Simulation summary

With r2SCAN, we obtain for the Ca-Cu compound Ca₅Cu₃ (P4/mmm) an absorptive part of the interband relative permittivity at 3 eV of 3.8 and an absorptive part of the interband relative permittivity at 5 eV of 3.6.
Experimentally, MoTe2 (P63/mmc) has a density of 7.7 g/cm³ and a cohesive energy of 4.05 eV per atom (heats of formation). With r2SCAN, we obtain for MoTe2 (P-62c) a density of 6.81 g/cm³, an E_compound − E_competing phases of 9 meV atom⁻¹ and a cohesive energy of 3.68 eV per atom.
With r2SCAN, we obtain for the rubidium strontium chromium oxide Rb₂SrCr₂O₈ (R3̄m) a magnitude of the Sr quadrupole coupling constant of 76.5 MHz, a highest zero-field quadrupole resonance frequency of the Sr nuclei of 12.8 MHz, a zz component of the Cr electric-field-gradient tensor in its principal axis system of 0.75 ×10²¹ V/m², an EFG asymmetry parameter η at the Cr site of 0.00, a magnitude of the Cr quadrupole coupling constant of 2.73 MHz and a highest zero-field quadrupole resonance frequency of the Cr nuclei of 1.37 MHz.
With r²SCAN+rVV10 with HSE06 band edges, we obtain for a BaB₂Se₆ (001)/CaIn₂P₂ (101̄0) stack a ΔE_v (BaB₂Se₆ relative to CaIn₂P₂) of -1.32 eV and a ΔE_c (BaB₂Se₆ relative to CaIn₂P₂) of 0.130 eV.
Calculations on the Y-Mg-Ti compound YMg₁₄Ti (Pm) with r2SCAN yield a C44 of 18.6 GPa, a C55 of 15.4 GPa, a C66 of 38.8 GPa, a C15 of 18.2 GPa, a C25 of -11.1 GPa and a C35 of -2.2 GPa.
With r2SCAN, we obtain for the Ba-Zn-Sn compound Ba₃Zn₂Sn₇ (Cmmm) an absorptive part of the interband relative permittivity at 3 eV of 14 and an absorptive part of the interband relative permittivity at 5 eV of 4.5.
Experiment gives In2HgTe4 (I-42m) a band gap of 0.9 eV (defect stannite, single crystal, 300 K, direct, E perpendicular to c, electroreflectance). Calculations on defect stannite In₂HgTe₄ (r2SCAN+rVV10 optimized structure) with CAM-B3LYP yield a calculated energy band gap of 3.4 eV.
With LDA, we obtain for the titanium tungsten platinum silicide TiWPtSi₃ (Amm2) an average DOS within approximately ±0.2 eV of the Fermi level of 0.587 states/eV per atom.
Calculations on Zn₄MgS₄Se (R3m) with LDA yield a hole effective mass (harmonic mean over directions) of 0.406 m₀.
Calculations on the yttrium scandium telluride YSc₂Te₄ (C2/m) with r²SCAN+rVV10 yield a real part of the relative permittivity at 633 nm of 9.9 and an imaginary part of the dielectric function at 633 nm of 3.8.
Calculations on ZnTi₂C MAX phase with r2SCAN yield a formation enthalpy of -0.6 eV per atom.
With HSE06, we obtain for Cu_Zn in cubic zinc(II) selenide (remark: further charges may be stable) a ZPL energy for electron capture by the 0 charge state of 1.70 eV, a Franck–Condon shift for electron capture at charge 0 of 0.19 eV, an average phonon energy for electron capture in charge state 0 of 25 meV, a Huang–Rhys factor S (lower bound, electron capture, q = 0) of 7.5, a classical barrier for nonradiative electron capture in the 0 charge state of 3.06 eV and a peak emission energy E_em for electron capture at charge 0 (if radiative) of 1.51 eV.
With PBEsol+SOC, we obtain for MnAu2Ga (Pmmm) a net magnetic moment μ of 0.0 μB/atom.
Experimentally, Pt (Fm-3m) has a C44 of 76.5 GPa (fcc). Calculations on Pt (Fm-3m) with vdW-DF3-opt2 yield an elastic stiffness constant C33 of 326 GPa, an elastic stiffness constant C44 of 64.1 GPa and an elastic stiffness constant C66 of 64.1 GPa.
Calculations on the Zr-Ta-W compound Zr₈TaW (P1̄) with PBEsol yield a mean nearest-neighbour (NN) distance of tantalum for a coordination number of 8 of 2.911 Å.
Calculations on Ga4N2PAs (P3m1) with PET-OMat-S (machine-learned potential) yield a formation enthalpy of -0.2 eV per atom.
With r²SCAN+U+rVV10, we obtain for manganese bromide (P3̄m1) a mean Mn on-site force constant of 77 N/m and a mean Br on-site force constant of 66 N/m.
Calculations on the francium rubidium vanadium selenide FrRbVSe₃ (C2/m) with HSE06 yield a max abs(m) in V atomic spheres of 0.81 μ_B.
Calculations on Pb_Ge (site 3 of 3) in wollastonite-type calcium metagermanate (1/6 substitution) with HSE06 yield an a of 7.391 Å, a unit-cell edge length b of 7.605 Å, a cell parameter along the c axis of 8.212 Å, a mean dopant–neighbour distance over the 4 closest atoms of 2.040 Å and a relative variation of the volume per atom of 2.438 %.
Calculations on the tin zinc selenide SnZnSe₂ (R3m) (in the unit cell of SnZnS₂) with r²SCAN0 yield a calculated smallest direct gap of 1.766 eV.
Calculations on LiSi₂BN₄ (I4̄) with r2SCAN yield a density of 3.28 g/cm³, an E_compound − E_competing phases of 240 meV atom⁻¹ and a cohesive energy of 5.63 eV per atom.
With PET-OMat-S (machine-learned potential), we obtain for the Y-Co-Al compound YCoAl₂ (Cmcm) (+1.5% [100] uniaxial strain, lateral dimensions fixed) an energy relative to the unstrained structure of 1.698 meV atom⁻¹ and a uniaxial stress (tension positive) of 2.022 GPa.
With r²SCAN+rVV10 shifted to the HSE06 gap, we obtain for C₉H₁₂N₂O₄ (Cc) an index of refraction along a at a wavelength of 589 nm of 1.57, an index of refraction along b at a wavelength of 589 nm of 1.61 and a RI (λ = 589 nm, ⊥ ab plane) of 1.66.
With r2SCAN, we obtain for the lanthanum iridium silicide La₂Ir₃Si (R3̄m) a number of electrons in occupied 3p states per Si atom of 2.8 and a band center ε_3p − E_F of occupied Si states of -3.99 eV.